Computed values

Task: estimate the r2SCAN+U result for CsFe(SO<sub>4</sub>)<sub>2</sub> (P-3m1).
Answer: magnetic moment 0.00 μB per formula unit

Task: estimate the DFT-r2SCAN result for Zn<sub>4</sub>Ti<sub>3</sub>Ge<sub>3</sub>O<sub>16</sub> (P1).
Answer: magnetic moment 0.00 μB per formula unit